Q: What does r2SCAN+rVV10 give for Ag2Te (space group P212121)?
A: The volume of the conventional unit cell (12 atoms) is 272.6 Å³.